PbCdSe2 [Pmc21, no. 26]; PBEsol; cell volume (8 atoms): 253.7 Å³
ordered HfSe0.5S0.5 [P-3m1, no. 164]; PBEsol; cell volume: 280.7 Å³; number of atoms in the cell: 16
YScS3 [C2/m]; PET-OMAD-S+D3(BJ) (machine-learned potential); cell volume (Z = 4): 421.7 Å³
Sc6ZnP2 [P-62m, no. 189]; r²SCAN; cell volume: 176.8 Å³; number of formula units Z: 1
Au2Ga2S3Se [C2, no. 5]; r²SCAN; cell volume: 356.8 Å³; number of formula units Z: 2; volume per atom: 22.30 Å³
BaCu2O4 [Cmmm]; r²SCAN; cell volume: 229.2 Å³; number of formula units Z: 2; volume per atom: 16.37 Å³
Ge4SiO4TeSe5 [C2, no. 5]; r²SCAN; cell volume: 873.9 Å³; number of formula units Z: 2
SbTeSe4 [P2/m]; r2SCAN+rVV10; cell volume: 162.4 Å³; number of formula units Z: 1
Li5HfNAs2 [P4/mmm, no. 123]; MACE-MPA-0 (machine-learned potential); cell volume (9 atoms): 131.9 Å³
Mg4Ru2AlIn [C2/m]; PBEsol; cell volume: 582.8 Å³; number of formula units Z: 4
pyrite-type TiO2; rigid-ion Morse (force field); cell volume: 119.1 Å³; number of atoms in the cell: 12
cubic NbC; LDA; cell volume: 86.92 Å³; number of formula units Z: 4